Computed values

We ran r2SCAN+SOC on hole transport in Ca$_{2}$Mg$_{2}$CuP$_{3}$ (space group P6$_{3}$/mmc) (remark: The undoped crystal's own electrons and holes change the coefficient by 10 μV/K or more up to 10¹⁹ per cm³ at 900 K, and the second set's often at heavier doping and lower temperature too. Those values hang on the gap, and on giving electrons and holes the same relaxation time. r2SCAN usually makes a gap too narrow. HSE06 gives these bands a gap of 1.15 eV) and found that its Seebeck coefficient at 600 K (doping 1e+18 per cm³) is 561 μV/K, its Seebeck coefficient at 600 K (doping 1e+19 per cm³) is 371 μV/K, its Seebeck coefficient at 600 K (doping 1e+20 per cm³) is 178 μV/K and its Seebeck coefficient at 600 K (doping 1e+21 per cm³) is 30 μV/K.